Simulation summary

Within HSE06 with spin–orbit coupling, electron transport in BaLiAs (P-6m2) is found to have a thermopower at 300 K for a doping level of 1e+18 cm⁻³ of -326 μV K⁻¹, a thermopower at 300 K for a doping level of 1e+19 cm⁻³ of -148 μV K⁻¹, a thermopower at 300 K for a doping level of 1e+20 cm⁻³ of -48 μV K⁻¹ and a thermopower at 300 K for a doping level of 1e+21 cm⁻³ of -86 μV K⁻¹.

Within HSE06 with spin–orbit coupling, valence-band holes in AuLaSb2 (P4/nmm) is found to have a thermopower at 300 K for a doping level of 1e+21 cm⁻³ of -24 μV K⁻¹.

Valence-band holes in LaAsTe (Pnma) was studied in HSE06 with spin–orbit coupling, where its thermopower at 300 K for a doping level of 1e+18 cm⁻³ equals 495 μV K⁻¹, its thermopower at 300 K for a doping level of 1e+19 cm⁻³ equals 300 μV K⁻¹, its thermopower at 300 K for a doping level of 1e+20 cm⁻³ equals 121 μV K⁻¹ and its thermopower at 300 K for a doping level of 1e+21 cm⁻³ equals 25 μV K⁻¹.

Within HSE06 with spin–orbit coupling, valence-band holes in CrB-type VB is found to have a thermopower at 300 K for a doping level of 1e+18 cm⁻³ of -18 μV K⁻¹, a thermopower at 300 K for a doping level of 1e+19 cm⁻³ of -18 μV K⁻¹, a thermopower at 300 K for a doping level of 1e+20 cm⁻³ of -19 μV K⁻¹ and a thermopower at 300 K for a doping level of 1e+21 cm⁻³ of -20 μV K⁻¹.

Electron transport in ScPS4 (P-1) was studied in r2SCAN with spin–orbit coupling, where its thermopower at 300 K for a doping level of 1e+18 cm⁻³ equals -585 μV K⁻¹, its thermopower at 300 K for a doping level of 1e+19 cm⁻³ equals -387 μV K⁻¹, its thermopower at 300 K for a doping level of 1e+20 cm⁻³ equals -197 μV K⁻¹ and its thermopower at 300 K for a doping level of 1e+21 cm⁻³ equals -47 μV K⁻¹.

Within r2SCAN with spin–orbit coupling, valence-band holes in TiSb2 (I4/mcm) (remark: The undoped crystal's own electrons and holes change the coefficient by 10 μV/K or more up to 10²¹ per cm³ at 300 K, up to 10²¹ at 600 K and up to 10²¹ at 900 K, and the second set's often at heavier doping and lower temperature too. Those values, of which some even have their sign reversed, hang on the overlap, and on giving electrons and holes the same relaxation time. HSE06 gives these bands no gap) is found to have a thermopower at 300 K for a doping level of 1e+18 cm⁻³ of -21 μV K⁻¹, a thermopower at 300 K for a doping level of 1e+19 cm⁻³ of -21 μV K⁻¹, a thermopower at 300 K for a doping level of 1e+20 cm⁻³ of -19 μV K⁻¹ and a thermopower at 300 K for a doping level of 1e+21 cm⁻³ of 32 μV K⁻¹.

Within r2SCAN with spin–orbit coupling, electron transport in CuYSrTe3 (Cmcm) (remark: The undoped crystal's own electrons and holes change the coefficient by 10 μV/K or more up to 10¹⁹ per cm³ at 900 K, and the second set's often at heavier doping and lower temperature too. Those values hang on the gap, and on giving electrons and holes the same relaxation time. r2SCAN usually makes a gap too narrow. HSE06 gives these bands a gap of 0.97 eV) is found to have a thermopower at 300 K for a doping level of 1e+18 cm⁻³ of -438 μV K⁻¹, a thermopower at 300 K for a doping level of 1e+19 cm⁻³ of -245 μV K⁻¹, a thermopower at 300 K for a doping level of 1e+20 cm⁻³ of -86 μV K⁻¹ and a thermopower at 300 K for a doping level of 1e+21 cm⁻³ of -25 μV K⁻¹.

Electron transport in Ca6Ge2O (Fm-3m) was studied in HSE06 with spin–orbit coupling, where its thermopower at 300 K for a doping level of 1e+18 cm⁻³ equals -375 μV K⁻¹, its thermopower at 300 K for a doping level of 1e+19 cm⁻³ equals -187 μV K⁻¹, its thermopower at 300 K for a doping level of 1e+20 cm⁻³ equals -57 μV K⁻¹ and its thermopower at 300 K for a doping level of 1e+21 cm⁻³ equals -36 μV K⁻¹.

Holes in Ag3Sc(PO4)2 (C2/m) was studied in r2SCAN with spin–orbit coupling (remark: The holes are so heavy that they may hop rather than move in bands, which the calculation assumes), where its thermopower at 300 K for a doping level of 1e+18 cm⁻³ equals 780 μV K⁻¹, its thermopower at 300 K for a doping level of 1e+19 cm⁻³ equals 582 μV K⁻¹, its thermopower at 300 K for a doping level of 1e+20 cm⁻³ equals 384 μV K⁻¹ and its thermopower at 300 K for a doping level of 1e+21 cm⁻³ equals 185 μV K⁻¹.

Electron transport in wurtzite InAs was studied in HSE06 with spin–orbit coupling, where its thermopower at 300 K for a doping level of 1e+18 cm⁻³ equals -95 μV K⁻¹ and its thermopower at 300 K for a doping level of 1e+19 cm⁻³ equals -32 μV K⁻¹.

Within HSE06 with spin–orbit coupling, electron transport in NaAuI4O12 (P1) is found to have a thermopower at 300 K for a doping level of 1e+18 cm⁻³ of -712 μV K⁻¹, a thermopower at 300 K for a doping level of 1e+19 cm⁻³ of -514 μV K⁻¹, a thermopower at 300 K for a doping level of 1e+20 cm⁻³ of -316 μV K⁻¹ and a thermopower at 300 K for a doping level of 1e+21 cm⁻³ of -124 μV K⁻¹.

Valence-band holes in ordered Cd0.75Zn0.25O (Cmmm) was studied in HSE06 with spin–orbit coupling, where its thermopower at 300 K for a doping level of 1e+18 cm⁻³ equals 608 μV K⁻¹, its thermopower at 300 K for a doping level of 1e+19 cm⁻³ equals 411 μV K⁻¹, its thermopower at 300 K for a doping level of 1e+20 cm⁻³ equals 230 μV K⁻¹ and its thermopower at 300 K for a doping level of 1e+21 cm⁻³ equals 101 μV K⁻¹.

Valence-band holes in Bi2Si2O7 (C2/m) was studied in r2SCAN with spin–orbit coupling, where its thermopower at 300 K for a doping level of 1e+18 cm⁻³ equals 565 μV K⁻¹, its thermopower at 300 K for a doping level of 1e+19 cm⁻³ equals 368 μV K⁻¹, its thermopower at 300 K for a doping level of 1e+20 cm⁻³ equals 182 μV K⁻¹ and its thermopower at 300 K for a doping level of 1e+21 cm⁻³ equals 50 μV K⁻¹.

Electron transport in C16H16CdO10S (C2) was studied in r2SCAN with spin–orbit coupling (remark: The electrons are so heavy that they may hop rather than move in bands, which the calculation assumes), where its thermopower at 300 K for a doping level of 1e+18 cm⁻³ equals -730 μV K⁻¹, its thermopower at 300 K for a doping level of 1e+19 cm⁻³ equals -532 μV K⁻¹, its thermopower at 300 K for a doping level of 1e+20 cm⁻³ equals -332 μV K⁻¹ and its thermopower at 300 K for a doping level of 1e+21 cm⁻³ equals -121 μV K⁻¹.

Electron transport in antifluorite Mg2Ge (Fm-3m) was studied in r2SCAN with spin–orbit coupling (remark: The undoped crystal's own electrons and holes change the coefficient by 10 μV/K or more up to 10¹⁹ per cm³ at 600 K and up to 10¹⁹ at 900 K, and the second set's often at heavier doping and lower temperature too. Those values hang on the gap, and on giving electrons and holes the same relaxation time. r2SCAN usually makes a gap too narrow. HSE06 gives these bands a gap of 0.44 eV), where its thermopower at 300 K for a doping level of 1e+18 cm⁻³ equals -422 μV K⁻¹, its thermopower at 300 K for a doping level of 1e+19 cm⁻³ equals -230 μV K⁻¹, its thermopower at 300 K for a doping level of 1e+20 cm⁻³ equals -82 μV K⁻¹ and its thermopower at 300 K for a doping level of 1e+21 cm⁻³ equals -31 μV K⁻¹.

Holes in Ag3PSe4 (I-42m) was studied in HSE06 with spin–orbit coupling, where its thermopower at 300 K for a doping level of 1e+18 cm⁻³ equals 665 μV K⁻¹, its thermopower at 300 K for a doping level of 1e+19 cm⁻³ equals 468 μV K⁻¹, its thermopower at 300 K for a doping level of 1e+20 cm⁻³ equals 277 μV K⁻¹ and its thermopower at 300 K for a doping level of 1e+21 cm⁻³ equals 115 μV K⁻¹.